Simulation summary

rhombohedral K3Ag3As2 (R-3m), manganese substitutional on silver by r2SCAN+rVV10 with HSE06 band edges -> zero-phonon line energy E_ZPL for capture of a hole by the defect with charge 0 0.89 eV, reorganisation energy λ for hole capture by a centre of charge 0 0.13 eV, PL peak position for radiative hole capture by the 0 charge state 0.75 eV, emission bandwidth at room temperature for hole capture by a center of charge 0 0.20 eV
hexagonal Mg3CuAg2In3 (P-62m) by r2SCAN -> G 28.4 GPa, elastic modulus 74.7 GPa, ν 0.31, ρ_calc 6.60 g/cm^3, bulk modulus B 65.0 GPa, AU 0.52
orthorhombic Cu2MgGeS2Te2 (Fmm2) by r2SCAN -> lowest zone-centre optic mode frequency (negative when imaginary) 56.85 cm-1
tetragonal TiFeRhAl (P42/mmc) by r2SCAN -> G 133 GPa, elastic modulus 324 GPa
tetragonal MgAg4Zn4 (I4/mmm) by r2SCAN -> real part of the dielectric constant at a wavelength of 633 nm -21, imaginary permittivity ε″ at 633 nm 12
tetragonal La2Pt6GaB (I4mm) by r2SCAN -> average La Bader charge 1.74 e, average Pt Bader charge -0.74 e, average Ga Bader charge 0.63 e, average B Bader charge 0.33 e
hexagonal ScPt2Zn3 (P6/mmm), neutral scandium-on-zinc antisite, pure-element reservoirs, 36-atom supercell by MACE-MPA-0 (machine-learned potential) -> defect formation energy -0.4 eV
tetragonal ZrNiCu (I4mm) by r2SCAN (remark: metallic, and in good metals electrons carry most of the heat) -> Pugh's ductility index (B/G) 2.81, longitudinal sound velocity vL 5.26 km/s, transverse sound velocity 2.58 km/s, average sound speed v_avg 2.90 km/s, Debye temperature θD 352 K, minimal lattice thermal conductivity (k_min) 0.96 W/m·K
grossular (Ca3Al2Si3O12) by r2SCAN -> pressure coefficient of the highest-frequency mode 4.8 cm-1/GPa, mode Grüneisen parameter γ of the highest optical phonon 0.81, minimum phonon Gruneisen parameter with a low-frequency cutoff of 50 cm-1 0.49, volumetric elastic modulus 171 GPa; vs expt.: bulk modulus = 168.4 GPa (grossular garnet, 298 K, adiabatic, Brillouin scattering)
monoclinic Hf2TiNi2Pd2As4 (Pm) by HSE06+SOC -> Seebeck coefficient α (undoped, direction of maximum σ, T = 300 K) 3 μV/K, Seebeck coefficient α (undoped, direction of maximum σ, T = 600 K) 16 μV/K, Seebeck coefficient α (undoped, direction of maximum σ, T = 900 K) 24 μV/K, Seebeck coefficient S of the undoped material at room temperature along the axis of second-highest conductivity -4 μV/K, Seebeck coefficient S of the undoped material at 600 K along the axis of second-highest conductivity -25 μV/K, Seebeck coefficient S of the undoped material at 900 K along the axis of second-highest conductivity -44 μV/K
monoclinic Sc5SiSeS3 (Cm), (010)-plane biaxial strain: -3.6%, cell clamped out of plane by r2SCAN -> density of electronic states g(E) within roughly 0.2 eV on either side of the Fermi level 0.384 states/eV per atom, average in-plane stress (tensile positive) -11.15 GPa
Sr6BiFe(BO3)6 (R-3) by r2SCAN+U -> computed band-gap energy 2.4 eV
tetragonal SrCu4As3 (P4/mmm) by r2SCAN -> R at λ = 450 nm 43 %, R at λ = 550 nm 44 %, R at λ = 633 nm 37 %, R at λ = 650 nm 36 %
rutile TiO2 (P42/mnm), Cl on O's site by HSE06 (remark: further charges may be stable) -> donor level (+1/0) above Ev 3.15 eV, donor level (+1/0) below Ec 0.25 eV
TaSe3 (10-2) [P21/m]/NaInSe2 (11-20) [R-3m] junction, lattice match 2 by r2SCAN+rVV10 -> closest atomic contact across the interface 2.93 angstrom, interfacial dipole energy 0.437 eV
tetragonal Cr2Co3Zn (P4/mmm) by r2SCAN -> colour parameter L* 82, CIE a* -1, b* (CIELAB color) 0.00, chroma C* 1